Calculated properties

Sc₂LiO₃ [I4₁/amd]; DFT-r2SCAN; plasma frequency anisotropy ω_p,mid/ω_p,max along the principal axes: 1; avg. imaginary dielectric constant from band-to-band transitions (800–2500 nm): 7.2; spectrally averaged (700–1350 nm) volume-normalised absorption of a small nanosphere in water: 32.2 μm² per μm³; spectrally averaged (400–700 nm) volume-normalised absorption of a small nanosphere in water: 31.9 μm² per μm³
LiGe [I4₁/a]; DFT-r2SCAN (remark: only rough, in a semimetal); plasma frequency anisotropy ω_p,mid/ω_p,max along the principal axes: 1